DFT results

Crystal & Symmetry & Functional & Result \\
\hline
CaGa2O4 & P21 & r2SCAN+rVV10 & volume of the unit cell (28 atoms) 367.4 Å³ \\
ordered Cd$_{1.5}$Mg$_{0.5}$CuO$_3$ & P31m, No. 157 & DFT-PBEsol & volume of the unit cell 164.0 Å³; number of atoms in the cell 12 \\
germanium dioxide (GeO$_2$) & Ima2, No. 46 & CAM-B3LYP & volume of the unit cell 482.0 Å³; number of atoms in the cell 24; volume per atom 20.08 Å³ \\
MgTa$_2$Ni$_9$ & R-3m, No. 166 & DFT-r2SCAN & volume of the unit cell (hexagonal axes, Z = 3) 426.6 Å³; volume per atom 11.85 Å³ \\
MgCdSi$_2$P$_4$ & I-4, No. 82 & PET-OMat-S+D3(BJ) (machine-learned potential) & volume of the unit cell 330.3 Å³; number of formula units Z 2 \\
PbCuTiO$_4$ & I4mm, No. 107 & rev-vdW-DF2 & volume of the unit cell 173.4 Å³; number of atoms in the cell 14 \\
TiGeO$_4$ & I-4, No. 82 & DFT-r2SCAN & volume of the unit cell 246.0 Å³; number of atoms in the cell 12; volume per atom 20.50 Å³ \\
Ti5N4 & I4/m & GFN1-xTB (tight binding) & volume of the unit cell (18 atoms) 183.4 Å³ \\
TiAu$_2$ & P2/m, No. 10 & r2SCAN+rVV10 & volume of the unit cell 101.9 Å³; number of atoms in the cell 6 \\
C$_{15}$H$_{18}$O$_3$ & C2, No. 5 & r2SCAN+rVV10 & volume of the unit cell 1189 Å³; number of atoms in the cell 144 \\
MnAlF5 & Immm & WC & volume of the unit cell (Z = 2) 172.0 Å³ \\
Rh$_2$CuAl & P4mm, No. 99 & DFT (LDA) & volume of the unit cell (Z = 1) 50.63 Å³ \\
Pt$_6$In$_8$Si & R-3, No. 148 & PBEsol+SOC & volume of the unit cell (hexagonal axes) 863.0 Å³; number of formula units Z 3 \\
GaAl$_2$N$_3$ & I-4m2, No. 119 & r2SCAN+D3(BJ) & volume of the unit cell 127.7 Å³; number of formula units Z 2; volume per atom 10.64 Å³ \\
Ti$_2$MoSn & Cmcm, No. 63 & DFT-r2SCAN & volume of the unit cell (Z = 4) 275.2 Å³ \\
Cs$_2$Cd$_3$Te$_4$ & Ibam, No. 72 & DFT-r2SCAN & volume of the unit cell (Z = 4) 1420 Å³; volume per atom 39.45 Å³ \\
KBiSe$_2$ & R3m, No. 160 & DFT (LDA) & volume of the unit cell (hexagonal axes) 344.0 Å³; number of atoms in the cell 12 \\
LaTi$_2$O$_5$ & Pmmn, No. 59 & r2SCAN+U & volume of the unit cell (Z = 2) 215.8 Å³ \\
Mn$_8$Co$_3$Ni$_5$ & Pm-3m, No. 221 & DFT-r2SCAN & volume of the unit cell (Z = 1) 193.4 Å³; volume per atom 12.09 Å³ \\
ordered BiSbSe$_{1.5}$Te$_{1.5}$ & R3m, No. 160 & PBE+D3(BJ) & volume of the unit cell (hexagonal axes) 893.1 Å³; number of atoms in the cell 30 \\
MoNi$_9$As$_2$ & P4/mmm, No. 123 & DFT-PBEsol & volume of the unit cell 135.4 Å³; number of formula units Z 1; volume per atom 11.28 Å³ \\
Co$_2$Ni$_3$Pt$_3$Al$_4$ & Pm, No. 6 & DFT-r2SCAN & volume of the unit cell (12 atoms) 154.6 Å³ \\
M-type hexaferrite BaFe$_{12}$O$_{19}$ & - & RPBE & volume of the unit cell 723.8 Å³; number of formula units Z 2 \\
ZnMn$_2$Te$_4$ & Fd-3m, No. 227 & DFT-r2SCAN & volume of the unit cell 1534 Å³; number of atoms in the cell 56 \\
potassium tetrasilicate (K$_2$Si$_4$O$_9$) & P-3, No. 147 & DFT-r2SCAN & volume of the unit cell (Z = 1) 241.3 Å³ \\
rock-salt ZrN & Fm-3m & revPBE & volume of the unit cell 97.86 Å³; number of formula units Z 4; volume per atom 12.23 Å³ \\
CoPt$_2$NiSi$_4$ & Pm, No. 6 & DFT-PBEsol & volume of the unit cell (8 atoms) 105.4 Å³ \\
Lu$_2$ReC$_2$ & Pnma, No. 62 & DFT-r2SCAN & volume of the unit cell (Z = 4) 307.2 Å³ \\
TaMn2 & Fd-3m & DFT-PBE & volume of the unit cell (Z = 8) 317.5 Å³ \\
Al5As3Sb2 & Imm2 & BEEF-vdW & volume of the unit cell 525.3 Å³; number of atoms in the cell 20 \\
chromium disulfide (CrS$_2$) & I-42d, No. 122 & DFT (LDA) & volume of the unit cell 224.5 Å³; number of formula units Z 4 \\
Ca$_2$ScReO$_6$ & Fm-3m, No. 225 & SevenNet-l3i5 (machine-learned potential) & volume of the unit cell (Z = 4) 513.4 Å³ \\